Calculated properties

Q: What does DFT-LDA give for orthorhombic Ge2SSe in Pmc2_1, #26?
A: The volume of the unit cell is 334.2 Å³ and the number of formula units Z is 4.

Task: estimate the DFT-LDA result for cubic indium(III) arsenide in F-43m, #216.
Answer: volume of the unit cell 221.1 Å³ and number of formula units Z 4